{"compound": "BaPbSnF6", "space_group": "Cmcm", "method": "r2SCAN+rVV10", "magnetic moment [μB per formula unit]": 0.00}
{"compound": "Hf2VRu", "space_group": "P4/mmm", "method": "DFT-PBEsol", "remark": "not the ground state", "magnetic moment per formula unit [μB]": 0.61}